According to PBEsol, Mn<sub>2</sub>GaB<sub>2</sub> (Cmmm) has a unit cell volume (Z = 2) of 90.52 Å³. At the LDA level, Ga<sub>2</sub>TeSe (Pnma) shows a unit cell volume (16 atoms) of 431.6 Å³ and a volume per atom of 26.98 Å³. At the OFR2 level, hcp Ir shows a conventional cell volume (2 atoms) of 28.41 Å³. At the HSE12s+SOC level, SrHfV<sub>2</sub>O<sub>8</sub> (C2/m) shows a cell volume V (24 atoms) of 368.1 Å³ and a volume per atom of 15.34 Å³. According to r2SCAN, K<sub>3</sub>PS<sub>4</sub> (Pnma) has a volume of the conventional unit cell (Z = 4) of 870.4 Å³ and a volume per atom of 27.20 Å³. According to r2SCAN, Ti<sub>4</sub>MoIn<sub>3</sub> (P4/mmm) has a unit cell volume of 146.5 Å³ and a number of formula units Z of 1. According to rigid-ion Morse (force field), Ba<sub>2</sub>Si<sub>3</sub>O<sub>8</sub> (C2/m) has a unit-cell volume (Z = 2) of 361.1 Å³ and a volume per atom of 13.89 Å³. According to r2SCAN, Sr<sub>3</sub>Au<sub>2</sub>Sn<sub>3</sub> (Cmcm) has a volume of the conventional unit cell of 908.5 Å³ and a number of atoms in the cell of 32. At the HISS level, K<sub>2</sub>Ni<sub>4</sub>TeSe<sub>3</sub> (Amm2) (remark: doubtful: it relaxed to a cell whose proportions differ from the given one's by over 8%) shows a unit cell volume (20 atoms) of 441.0 Å³. According to rVV10, HfWMo2Te8 (C2, no. 5) has a cell volume V of 662.9 Å³ and a number of formula units Z of 2. According to WC, SrInAs (P3m1) has a unit cell volume (Z = 1) of 88.34 Å³ and a volume per atom of 29.45 Å³. At the EAM (force field) level, Ni<sub>3</sub>CuAl<sub>6</sub> (P3m1) shows a volume of the conventional unit cell (Z = 1) of 158.0 Å³ and a volume per atom of 15.80 Å³. According to rev-vdW-DF2, Zr2Br3Cl3 (P-62m) has a volume of the unit cell of 230.7 Å³ and a number of formula units Z of 1. According to CHGNet 0.3.0 (machine-learned potential), ZrTiCo<sub>2</sub>Si<sub>4</sub> (Pm) has a unit cell volume of 109.0 Å³ and a number of atoms in the cell of 8. At the WC level, ω-Ti shows a unit-cell volume (3 atoms) of 49.51 Å³. At the LDA level, NbW<sub>5</sub>Ta<sub>2</sub> (I4/mmm) shows a volume of the unit cell (16 atoms) of 256.7 Å³.